First-principles data

When BaSrZrSnO6 [F-43m] is calculated with HSE06, the magnetic moment per formula unit is 0.00 μB. When AsHf2Te2 [No. 166] is calculated with PBEsol, the magnetic moment per formula unit is 0.00 μB.